r2SCAN+rVV10 gives amorphous Si21S58Se21 (remark: a learned potential made the glass) an electronic dielectric constant εel of 4.18 and a total static dielectric constant of 5.05.
r2SCAN+rVV10 gives a-Ge–Se (28 at.% Ge and 72 at.% Se) (remark: a learned potential made the glass) an electronic dielectric constant εel of 6.31 and a total static dielectric constant of 8.89.
r2SCAN+rVV10 predicts that amorphous Al66Ta21Hf13 oxide (remark: a learned potential made the glass) has an electronic dielectric constant εel of 3.47 and a total static dielectric constant of 12.4.
r2SCAN+rVV10 gives a-Si₀.₃₂Al₀.₂₈B₀.₂Zn₀.₂Ox (remark: a learned potential made the glass) an electronic dielectric constant εel of 2.54 and a total static dielectric constant of 6.14.
r2SCAN+rVV10 predicts that amorphous Zr58Ti30Si12 oxide (remark: a learned potential made the glass) has an electronic dielectric constant εel of 4.64 and a total static dielectric constant of 21.1.
r2SCAN+rVV10 predicts that amorphous Si54Mg40B6 oxide (remark: a learned potential made the glass) has an electronic dielectric constant εel of 2.42 and a total static dielectric constant of 6.09.
r2SCAN+rVV10 gives a-Si₀.₅₄₈N₀.₄₅₂:H (38 at.% H, mass density 1.779 g cm⁻³) (remark: a learned potential made the glass) an electronic dielectric constant εel of 3.35 and a total static dielectric constant of 5.26.